Computed values

* As1 La2 Ni2 Sb1 (No. 187): r²SCAN (remark: metallic, and in good metals electrons carry most of the heat) Pugh's ratio B/G 2.45, v_l 4.45 km/s, transverse sound velocity 2.29 km/s, average acoustic velocity 2.56 km/s, θ_D 271 K, minimum lattice thermal conductivity 0.63 W/(m K)
* HfNb2Mo (P4/mmm), +1.5% shear strain between [001] and [100]: HSE frequency of the lowest Γ-point optical mode (negative values denote imaginary frequencies) 103.8 cm^-1